Simulation summary

With r2SCAN meta-GGA, we obtain for a hydrogen interstitial defect in BaMg3Ga2 [C2/m] a binding energy of one added H atom of 0.22 eV, a volume that one added H atom takes up of 0.7 Å³ and a change of the cell's net moment with one H atom added of 0.00 μB.

Calculations on a hydrogen interstitial defect in Cu8Ge3 [C2/m] with r2SCAN meta-GGA yield a binding energy of one added H atom of -0.89 eV, a volume that one added H atom takes up of 4.6 Å³ and a change of the cell's net moment with one H atom added of 0.00 μB.